CuAu-I ordered GaInAs2, Ce_{In} center, defect formation energy minimized over growth conditions
functional: r²SCAN+rVV10 with HSE06 band edges
defect formation energy at the valence band maximum (q = +2): 3.06 eV
defect formation energy at the valence band maximum (q = +1): 2.39 eV
defect formation energy at the valence band maximum (q = 0): 2.45 eV

Ag2ErTbSe4 (Cmm2, no. 35), Mg_{Tb} center, defect formation energy minimized over growth conditions
functional: r²SCAN with HSE06 band edges
defect formation energy at the valence band maximum (q = 0): 0.77 eV
defect formation energy at the valence band maximum (q = -1): 0.80 eV

Zn2OS (I-42d), F on O's site, in the growth that favours it most
functional: r²SCAN with HSE06 band edges
defect formation energy at the valence band maximum (q = +1): -1.46 eV
defect formation energy at the valence band maximum (q = 0): 1.07 eV

Al2Cu2Se3S (C2, no. 5), Si_{Al} center, defect formation energy minimized over growth conditions
functional: r²SCAN with HSE06 band edges
remark: further charges may be stable
defect formation energy at the valence band maximum (q = +1): -0.31 eV
defect formation energy at the valence band maximum (q = 0): 1.67 eV
defect formation energy at the valence band maximum (q = -1): 3.50 eV
defect formation energy at the valence band maximum (q = -2): 6.57 eV
defect formation energy at the valence band maximum (q = -3): 9.14 eV

Zn2GeSiP4 (I-4), Sb on Ge's site, in the growth that favours it most
functional: r²SCAN with HSE06 band edges
defect formation energy at the valence band maximum (q = +1): 0.24 eV
defect formation energy at the valence band maximum (q = 0): 1.76 eV
defect formation energy at the valence band maximum (q = -1): 3.57 eV

CuPdSbS3 (P212121), V on Cu's site, in the growth that favours it most
functional: r²SCAN with HSE06 band edges
remark: further charges may be stable
defect formation energy at the valence band maximum (q = +2): 0.30 eV
defect formation energy at the valence band maximum (q = +1): 1.06 eV
defect formation energy at the valence band maximum (q = 0): 2.33 eV

2H-WS2, Li_{i} center, defect formation energy minimized over growth conditions
functional: r²SCAN+rVV10 with HSE06 band edges
defect formation energy at the valence band maximum (q = +1): -0.09 eV
defect formation energy at the valence band maximum (q = 0): 1.41 eV

Ag5PO4Se (P4/nmm, no. 129), H_{i} center, defect formation energy minimized over growth conditions
functional: r²SCAN with HSE06 band edges
defect formation energy at the valence band maximum (q = +1): 0.06 eV
defect formation energy at the valence band maximum (q = 0): 1.39 eV
defect formation energy at the valence band maximum (q = -1): 3.30 eV